At the r2SCAN level, AgAl₁₄Zn (Amm2) shows an absorptive part of the interband relative permittivity at 0.5 eV of 215, an absorptive part of the interband relative permittivity at 0.75 eV of 164, an absorptive part of the interband relative permittivity at 1 eV of 111, an absorptive part of the interband relative permittivity at 1.25 eV of 72, an absorptive part of the interband relative permittivity at 1.5 eV of 56 and an absorptive part of the interband relative permittivity at 2 eV of 27.
At the r2SCAN level, CaGe₃Ni (Cmmm) shows an absorptive part of the interband relative permittivity at 0.5 eV of 47, an absorptive part of the interband relative permittivity at 0.75 eV of 26, an absorptive part of the interband relative permittivity at 1 eV of 23, an absorptive part of the interband relative permittivity at 1.25 eV of 19, an absorptive part of the interband relative permittivity at 1.5 eV of 16 and an absorptive part of the interband relative permittivity at 2 eV of 14.
At the r2SCAN level, Sr2Pd6AlSi (C2/m) shows an absorptive part of the interband relative permittivity at 0.5 eV of 44, an absorptive part of the interband relative permittivity at 0.75 eV of 34, an absorptive part of the interband relative permittivity at 1 eV of 22, an absorptive part of the interband relative permittivity at 1.25 eV of 18, an absorptive part of the interband relative permittivity at 1.5 eV of 17 and an absorptive part of the interband relative permittivity at 2 eV of 16.
According to r2SCAN, Ba2CdAl7 (P-4m2) has an absorptive part of the interband relative permittivity at 3 eV of 17 and an absorptive part of the interband relative permittivity at 5 eV of 4.3.
At the r2SCAN level, AuBaIn₆ (P4/mmm) shows an absorptive part of the interband relative permittivity at 3 eV of 15 and an absorptive part of the interband relative permittivity at 5 eV of 3.1.
At the r2SCAN level, Al₁₆Pd₃Y₄ (P4/mmm) shows an absorptive part of the interband relative permittivity at 0.5 eV of 34, an absorptive part of the interband relative permittivity at 0.75 eV of 34, an absorptive part of the interband relative permittivity at 1 eV of 35, an absorptive part of the interband relative permittivity at 1.25 eV of 29, an absorptive part of the interband relative permittivity at 1.5 eV of 28 and an absorptive part of the interband relative permittivity at 2 eV of 27.
At the r2SCAN level, Nb3W2Mo4 (P-3m1) shows an absorptive part of the interband relative permittivity at 0.5 eV of 87, an absorptive part of the interband relative permittivity at 0.75 eV of 46, an absorptive part of the interband relative permittivity at 1 eV of 38, an absorptive part of the interband relative permittivity at 1.25 eV of 35, an absorptive part of the interband relative permittivity at 1.5 eV of 33 and an absorptive part of the interband relative permittivity at 2 eV of 26.
According to r2SCAN, Ag₅Au₇ (C2/m) has an absorptive part of the interband relative permittivity at 3 eV of 6.3 and an absorptive part of the interband relative permittivity at 5 eV of 4.4.
At the r2SCAN level, In₈Sr₃ (Immm) shows an absorptive part of the interband relative permittivity at 3 eV of 14 and an absorptive part of the interband relative permittivity at 5 eV of 4.3.
At the r2SCAN level, Ag₃AuMg₃Zn₂ (P6̄2m) shows an absorptive part of the interband relative permittivity at 3 eV of 9.3 and an absorptive part of the interband relative permittivity at 5 eV of 2.5.
According to r2SCAN, ScS (scandium monosulphide) (P6₃/mmc) has an absorptive part of the interband relative permittivity at 0.5 eV of 65, an absorptive part of the interband relative permittivity at 0.75 eV of 60, an absorptive part of the interband relative permittivity at 1 eV of 30, an absorptive part of the interband relative permittivity at 1.25 eV of 23, an absorptive part of the interband relative permittivity at 1.5 eV of 20 and an absorptive part of the interband relative permittivity at 2 eV of 7.5.
According to r2SCAN, Ta3Zn3N (Fd-3m) has an absorptive part of the interband relative permittivity at 3 eV of 14 and an absorptive part of the interband relative permittivity at 5 eV of 14.
At the r2SCAN level, Ca₂Pd₃Sn (R3̄m) shows an absorptive part of the interband relative permittivity at 3 eV of 6.6 and an absorptive part of the interband relative permittivity at 5 eV of 6.7.
At the r2SCAN level, Ba2Pd6GaAl (R-3m) shows an absorptive part of the interband relative permittivity at 3 eV of 8.0 and an absorptive part of the interband relative permittivity at 5 eV of 4.3.
According to r2SCAN, AuHfRh (I4mm) has an absorptive part of the interband relative permittivity at 3 eV of 16 and an absorptive part of the interband relative permittivity at 5 eV of 14.
According to r2SCAN, GaSn₃Sr (C2/m) has an absorptive part of the interband relative permittivity at 0.5 eV of 88, an absorptive part of the interband relative permittivity at 0.75 eV of 66, an absorptive part of the interband relative permittivity at 1 eV of 42, an absorptive part of the interband relative permittivity at 1.25 eV of 35, an absorptive part of the interband relative permittivity at 1.5 eV of 27 and an absorptive part of the interband relative permittivity at 2 eV of 22.
According to r2SCAN, AuCu₆Ga₂ (Immm) has an absorptive part of the interband relative permittivity at 3 eV of 8.3 and an absorptive part of the interband relative permittivity at 5 eV of 6.2.
According to r2SCAN, C₅Ca₄Rh₃ (C2/m) has an absorptive part of the interband relative permittivity at 3 eV of 9.5 and an absorptive part of the interband relative permittivity at 5 eV of 4.5.
At the r2SCAN level, MoNb₆Ta (Cmmm) shows an absorptive part of the interband relative permittivity at 3 eV of 19 and an absorptive part of the interband relative permittivity at 5 eV of 23.
According to r2SCAN, Au₂La₂Zn (P4/mbm) has an absorptive part of the interband relative permittivity at 3 eV of 8.4 and an absorptive part of the interband relative permittivity at 5 eV of 5.0.
According to r2SCAN, Bi₃In₃Zr₁₀ (P6̄2m) has an absorptive part of the interband relative permittivity at 3 eV of 12 and an absorptive part of the interband relative permittivity at 5 eV of 11.
According to r2SCAN+rVV10, As₃La₆SbSe₂ (C2/m) has an absorptive part of the interband relative permittivity at 0.5 eV of 1.8, an absorptive part of the interband relative permittivity at 0.75 eV of 0.69, an absorptive part of the interband relative permittivity at 1 eV of 0.47, an absorptive part of the interband relative permittivity at 1.25 eV of 0.28, an absorptive part of the interband relative permittivity at 1.5 eV of 0.54 and an absorptive part of the interband relative permittivity at 2 eV of 4.9.
According to r2SCAN, MnCuZnGa (F-43m) has an absorptive part of the interband relative permittivity at 3 eV of 11 and an absorptive part of the interband relative permittivity at 5 eV of 9.5.
According to r2SCAN, P₂PtS₃Y₆ (C2/m) has an absorptive part of the interband relative permittivity at 0.5 eV of 49, an absorptive part of the interband relative permittivity at 0.75 eV of 33, an absorptive part of the interband relative permittivity at 1 eV of 19, an absorptive part of the interband relative permittivity at 1.25 eV of 13, an absorptive part of the interband relative permittivity at 1.5 eV of 7.6 and an absorptive part of the interband relative permittivity at 2 eV of 4.9.
According to r2SCAN, FePt₆Y (P4/mmm) has an absorptive part of the interband relative permittivity at 0.5 eV of 36, an absorptive part of the interband relative permittivity at 0.75 eV of 42, an absorptive part of the interband relative permittivity at 1 eV of 41, an absorptive part of the interband relative permittivity at 1.25 eV of 38, an absorptive part of the interband relative permittivity at 1.5 eV of 40 and an absorptive part of the interband relative permittivity at 2 eV of 33.
At the r2SCAN level, Hf₃Pt₄Si₄ (Immm) shows an absorptive part of the interband relative permittivity at 0.5 eV of 66, an absorptive part of the interband relative permittivity at 0.75 eV of 33, an absorptive part of the interband relative permittivity at 1 eV of 23, an absorptive part of the interband relative permittivity at 1.25 eV of 20, an absorptive part of the interband relative permittivity at 1.5 eV of 21 and an absorptive part of the interband relative permittivity at 2 eV of 19.
At the r2SCAN level, As₃Pd₃Sr₂ (Immm) shows an absorptive part of the interband relative permittivity at 3 eV of 8.9 and an absorptive part of the interband relative permittivity at 5 eV of 6.2.
At the r2SCAN level, Li₃Pd (Fm3̄m) shows an absorptive part of the interband relative permittivity at 3 eV of 6.2 and an absorptive part of the interband relative permittivity at 5 eV of 1.7.
According to r2SCAN, SrPdZnSb2 (P4/nmm) has an absorptive part of the interband relative permittivity at 3 eV of 17 and an absorptive part of the interband relative permittivity at 5 eV of 7.9.
At the r2SCAN level, Mo₅V₄ (C2/m) shows an absorptive part of the interband relative permittivity at 0.5 eV of 136, an absorptive part of the interband relative permittivity at 0.75 eV of 65, an absorptive part of the interband relative permittivity at 1 eV of 45, an absorptive part of the interband relative permittivity at 1.25 eV of 38, an absorptive part of the interband relative permittivity at 1.5 eV of 33 and an absorptive part of the interband relative permittivity at 2 eV of 29.
At the r2SCAN level, GeInNa (F4̄3m) shows an absorptive part of the interband relative permittivity at 3 eV of 40 and an absorptive part of the interband relative permittivity at 5 eV of 5.0.
At the r2SCAN level, Sr2Pt4GaSb3 (P-4m2) shows an absorptive part of the interband relative permittivity at 3 eV of 6.3 and an absorptive part of the interband relative permittivity at 5 eV of 6.7.